First-principles data

HSE06 with spin–orbit coupling predicts that AlSb/InAs0.9375Sb0.0625 on GaSb(110) has an electron barrier from the first layer into the second of -1.392 eV, a hole barrier from the first layer into the second of 0.169 eV, a computed first layer's gap of 1.433 eV and a computed second layer's gap of 0.209 eV. a dielectric-dependent hybrid with spin–orbit coupling gives β-In0.5Ga1.5O3/β-Al0.25In0.25Ga1.5O3 on β-In0.5Ga1.5O3(001) an electron barrier from the first layer into the second of 0.201 eV, a computed first layer's gap of 4.404 eV and a computed second layer's gap of 4.612 eV. HSE06 with spin–orbit coupling gives the Si₁₋ₓGeₓ (x = 0.53125)/Si₁₋ₓGeₓ (x = 0.40625) heterojunction, coherently strained to (001)-oriented Si₀.₄₆₈₇₅Ge₀.₅₃₁₂₅ an electron barrier from the first layer into the second of -0.128 eV, a hole barrier from the first layer into the second of 0.0752 eV, a computed first layer's gap of 0.964 eV and a computed second layer's gap of 0.911 eV. HSE06 with spin–orbit coupling predicts that the InₓAl₁₋ₓSb (x = 0.625)/In₀.₉₃₇₅Al₀.₀₆₂₅As₀.₁₈₇₅Sb₀.₈₁₂₅ heterojunction, coherently strained to (001)-oriented InSb (remark: a layer has next to no gap) has an electron barrier from the first layer into the second of -0.547 eV, a hole barrier from the first layer into the second of -0.051 eV, a computed first layer's gap of 0.528 eV and a computed second layer's gap of -0.070 eV. HSE06 with spin–orbit coupling gives In0.875Al0.125P/Al0.375Ga0.625As on GaAs(001) an electron barrier from the first layer into the second of 0.308 eV, a hole barrier from the first layer into the second of -0.211 eV, a computed first layer's gap of 1.72 eV and a computed second layer's gap of 1.81 eV. HSE06 with spin–orbit coupling predicts that the AlAs/GaAs heterojunction, coherently strained to (001)-oriented Al₀.₅₆₂₅Ga₀.₄₃₇₅As has an electron barrier from the first layer into the second of -0.101 eV, a hole barrier from the first layer into the second of -0.597 eV, a computed first layer's gap of 1.983 eV and a computed second layer's gap of 1.286 eV. In the lab, the interface of AlAs with GaAs shows a valence band offset of 0.4 eV (in size, (110) face, GaAs grown on AlAs at 580 C, XPS). In the lab, the interface of GaAs with AlAs shows a conduction band offset of 0.29 eV (AlAs's edge is the higher, 300 K). HSE06 with spin–orbit coupling predicts that the AlP₁₋ₓSbₓ (x = 0.75)/AlAs₀.₄₃₇₅P₀.₃₁₂₅Sb₀.₂₅ heterojunction, coherently strained to (110)-oriented InP has an electron barrier from the first layer into the second of -0.019 eV, a hole barrier from the first layer into the second of 0.340 eV, a computed first layer's gap of 1.117 eV and a computed second layer's gap of 1.438 eV. HSE06 with spin–orbit coupling gives the GaAs₁₋ₓPₓ (x = 0.25)/InₓAl₁₋ₓP (x = 0.5) heterojunction, coherently strained to (001)-oriented GaAs an electron barrier from the first layer into the second of 0.008 eV, a hole barrier from the first layer into the second of 0.685 eV, a computed first layer's gap of 1.506 eV and a computed second layer's gap of 2.199 eV. HSE06 with spin–orbit coupling gives the Zn₀.₅Mg₀.₅S₀.₃₇₅Se₀.₆₂₅/ZnSe heterojunction, coherently strained to (110)-oriented ZnSe an electron barrier from the first layer into the second of -0.242 eV, a hole barrier from the first layer into the second of -0.555 eV, a computed first layer's gap of 3.120 eV and a computed second layer's gap of 2.323 eV. a dielectric-dependent hybrid with spin–orbit coupling predicts that the β-Al₀.₅In₀.₂₅Ga₁.₂₅O₃/β-(AlₓGa₁₋ₓ)₂O₃ (x = 0.75) heterojunction, coherently strained to (−201)-oriented β-Al₁.₅In₀.₂₅Ga₀.₂₅O₃ has an electron barrier from the first layer into the second of 0.991 eV, a computed first layer's gap of 5.25 eV and a computed second layer's gap of 6.84 eV. HSE06 with spin–orbit coupling predicts that the In₀.₇₅Ga₀.₂₅As₀.₈₇₅P₀.₁₂₅/InₓAl₁₋ₓAs (x = 0.75) heterojunction, coherently strained to (001)-oriented InP has an electron barrier from the first layer into the second of 0.249 eV, a hole barrier from the first layer into the second of 0.0642 eV, a computed first layer's gap of 0.565 eV and a computed second layer's gap of 0.878 eV. HSE06 with spin–orbit coupling predicts that the Si₁₋ₓGeₓ (x = 0.375)/Si₁₋ₓGeₓ (x = 0.5) heterojunction, coherently strained to (001)-oriented Si₀.₅Ge₀.₅ has an electron barrier from the first layer into the second of 0.126 eV, a hole barrier from the first layer into the second of -0.078 eV, a computed first layer's gap of 0.920 eV and a computed second layer's gap of 0.968 eV. a dielectric-dependent hybrid with spin–orbit coupling predicts that the YScₓLu₁₋ₓO₃ (x = 0.5)/LaScO₃ heterojunction, coherently strained to (001)-oriented KNbO₃ (remark: this method failed a lab check: barrier for electrons) has an electron barrier from the first layer into the second of -0.717 eV. HSE06 with spin–orbit coupling predicts that the AlAs/Al₀.₂₅Ga₀.₇₅As₀.₅₆₂₅Sb₀.₄₃₇₅ heterojunction, coherently strained to (001)-oriented GaAs has an electron barrier from the first layer into the second of 0.242 eV, a hole barrier from the first layer into the second of -1.09 eV, a computed first layer's gap of 1.97 eV and a computed second layer's gap of 1.13 eV. a dielectric-dependent hybrid with spin–orbit coupling gives the La₀.₅Y₀.₅Al₀.₂₅Sc₀.₇₅O₃/KₓAg₁₋ₓNbO₃ (x = 0.5) heterojunction, coherently strained to (001)-oriented K₀.₅Ag₀.₅NbO₃ (remark: this method failed a lab check: barrier for electrons) an electron barrier from the first layer into the second of -3.238 eV. HSE06 with spin–orbit coupling predicts that In0.125Al0.875P/GaAs0.625P0.375 on Al0.5625Ga0.4375P(001) has an electron barrier from the first layer into the second of 0.529 eV, a hole barrier from the first layer into the second of -0.899 eV, a computed first layer's gap of 2.121 eV and a computed second layer's gap of 1.750 eV. a dielectric-dependent hybrid with spin–orbit coupling predicts that the PbZrₓSn₁₋ₓO₃ (x = 0.25)/LaScO₃ heterojunction, coherently strained to (001)-oriented SrSnO₃ (remark: this method failed a lab check: barrier for electrons) has an electron barrier from the first layer into the second of 2.323 eV. HSE06 with spin–orbit coupling gives the In₀.₄₃₇₅Ga₀.₅₆₂₅As₀.₀₆₂₅P₀.₉₃₇₅/InₓGa₁₋ₓAs (x = 0.0625) heterojunction, coherently strained to (001)-oriented GaAs an electron barrier from the first layer into the second of -0.242 eV, a hole barrier from the first layer into the second of -0.448 eV, a computed first layer's gap of 1.88 eV and a computed second layer's gap of 1.19 eV. a dielectric-dependent hybrid with spin–orbit coupling gives the KNbO₃/PbTiO₃ heterojunction, coherently strained to (001)-oriented SrTiO₃ (remark: this method failed a lab check: barrier for electrons) an electron barrier from the first layer into the second of 0.537 eV. a dielectric-dependent hybrid with spin–orbit coupling gives the NaSbO₃/PbTiO₃ heterojunction, coherently strained to (001)-oriented LSAT (remark: this method failed a lab check: barrier for electrons) an electron barrier from the first layer into the second of 0.871 eV. HSE06 with spin–orbit coupling gives the In₀.₂₅Ga₀.₇₅As₀.₆₂₅Sb₀.₃₇₅/GaAs₁₋ₓSbₓ (x = 0.4375) heterojunction, coherently strained to (001)-oriented InP an electron barrier from the first layer into the second of 0.149 eV, a hole barrier from the first layer into the second of 0.046 eV, a computed first layer's gap of 0.496 eV and a computed second layer's gap of 0.690 eV. HSE06 with spin–orbit coupling predicts that the GaAs/InₓGa₁₋ₓAs (x = 0.3125) heterojunction, coherently strained to (001)-oriented GaAs has an electron barrier from the first layer into the second of -0.288 eV, a hole barrier from the first layer into the second of -0.138 eV, a computed first layer's gap of 1.304 eV and a computed second layer's gap of 0.878 eV. HSE06 with spin–orbit coupling gives Cd0.9375Mg0.0625Se0.4375Te0.5625/Cd0.25Mg0.75S0.1875Te0.8125 on Zn0.625Cd0.375Te(001) an electron barrier from the first layer into the second of 0.765 eV, a hole barrier from the first layer into the second of 0.337 eV, a computed first layer's gap of 1.233 eV and a computed second layer's gap of 2.335 eV. HSE06 with spin–orbit coupling predicts that the In₀.₁₈₇₅Al₀.₈₁₂₅As₀.₁₈₇₅P₀.₈₁₂₅/MgS₁₋ₓTeₓ (x = 0.125) heterojunction, coherently strained to (110)-oriented MgS (remark: this method failed a lab check: barrier for electrons) has an electron barrier from the first layer into the second of 0.317 eV. HSE06 with spin–orbit coupling predicts that the InₓAl₁₋ₓAs (x = 0.625)/InAs₁₋ₓPₓ (x = 0.75) heterojunction, coherently strained to (001)-oriented In₀.₆₂₅Al₀.₃₇₅As has an electron barrier from the first layer into the second of -0.161 eV, a hole barrier from the first layer into the second of 0.111 eV, a computed first layer's gap of 1.133 eV and a computed second layer's gap of 1.083 eV. HSE06 with spin–orbit coupling predicts that the GaN/In₀.₁₈₇₅Al₀.₅Ga₀.₃₁₂₅N heterojunction, coherently strained to (0001)-oriented GaN has an electron barrier from the first layer into the second of 0.021 eV, a computed first layer's gap of 3.223 eV and a computed second layer's gap of 3.369 eV. HSE06 with spin–orbit coupling gives In0.0625Al0.9375N/Al0.8125Ga0.1875N on AlN(0001) an electron barrier from the first layer into the second of 0.092 eV, a computed first layer's gap of 4.974 eV and a computed second layer's gap of 5.180 eV. a dielectric-dependent hybrid with spin–orbit coupling predicts that the β-(InₓGa₁₋ₓ)₂O₃ (x = 0.125)/β-Ga₂O₃ heterojunction, coherently strained to (010)-oriented β-Al₀.₂₅Ga₁.₇₅O₃ has an electron barrier from the first layer into the second of 0.243 eV, a computed first layer's gap of 4.88 eV and a computed second layer's gap of 5.11 eV. a dielectric-dependent hybrid with spin–orbit coupling gives the SrHfO₃/BaₓPb₁₋ₓSnO₃ (x = 0.5) heterojunction, coherently strained to (001)-oriented Ba₀.₅Pb₀.₅SnO₃ (remark: this method failed a lab check: barrier for electrons) an electron barrier from the first layer into the second of -3.072 eV. HSE06 with spin–orbit coupling gives the AlₓGa₁₋ₓSb (x = 0.8125)/InₓAl₁₋ₓAs (x = 0.375) heterojunction, coherently strained to (001)-oriented AlAs₀.₄₃₇₅Sb₀.₅₆₂₅ an electron barrier from the first layer into the second of -0.332 eV, a hole barrier from the first layer into the second of 0.708 eV, a computed first layer's gap of 1.109 eV and a computed second layer's gap of 1.486 eV. HSE06 with spin–orbit coupling gives Hg0.1875Mg0.8125S/Zn0.3125Cd0.6875S on GaAs(001) an electron barrier from the first layer into the second of -0.365 eV, a hole barrier from the first layer into the second of -0.477 eV, a computed first layer's gap of 3.195 eV and a computed second layer's gap of 2.353 eV. HSE06 with spin–orbit coupling predicts that the Si₀.₂₈₁₂₅Ge₀.₅₉₃₇₅Sn₀.₁₂₅/Ge heterojunction, coherently strained to (001)-oriented Ge has an electron barrier from the first layer into the second of -0.019 eV, a hole barrier from the first layer into the second of -0.028 eV, a computed first layer's gap of 0.763 eV and a computed second layer's gap of 0.716 eV.